Computed values

CaPd5P2 [Immm], neutral Pd vacancy, site 8l at 0 0.2 0.35, Pd-rich; DFT-r2SCAN; E_f (unrelaxed): 1.36 eV; Δμ_tot: 0.0 μB